DFT results

GeHCl3 [P63]; rev-vdW-DF2; net magnetization 0.0 μ_B/atom
Cs2Mg4In2P3 [I4/mmm]; LDA; net magnetization 0.0 μ_B/atom
CdBrCl [P-3m1]; HSEsol; net magnetization 0.0 μ_B/atom
CrAsO4 [Cmcm]; SCAN (remark: not the ground state); net magnetization 0.5 μ_B/atom
Ir2MoGa [I4/mmm]; r2SCAN (remark: the magnetic order is undecided); net magnetization 0.3 μ_B/atom
Cs2BiNbO6 [C2/m]; r2SCAN; net magnetization 0.0 μ_B/atom
NaTaN2 [R-3m]; r2SCAN+rVV10; net magnetization 0.0 μ_B/atom
LiCuTa2O6 [R3]; HSE06; net magnetization 0.0 μ_B/atom
Ba2AuP7 [P21/m]; r2SCAN+rVV10; net magnetization 0.0 μ_B/atom
HfFe2Be3 [P6/mmm]; r2SCAN; net magnetization 0.0 μ_B/atom
double perovskite La2CoIrO6; r2SCAN+U; net magnetization 0.4 μ_B/atom
HgScAsI2 [P3m1]; r2SCAN+rVV10; net magnetization 0.0 μ_B/atom